First-principles data

| crystal | symmetry | case | method | result |
|---|---|---|---|---|
| monoclinic GaIn₂F₅ | C2/c, monoclinic | interstitial Ga, under the most favorable growth conditions for the defect | r2SCAN+rVV10 with HSE06 band edges | ΔEf(q = +1) with the Fermi energy at the VBM -0.28 eV; ΔEf(q = 0) with the Fermi energy at the VBM 1.69 eV; ΔEf(q = -1) with the Fermi energy at the VBM 3.70 eV |
| θ-manganese mononitride | - | +2.4% equibiaxial strain in (001) | LDA | calculated E_gap 0.00 eV |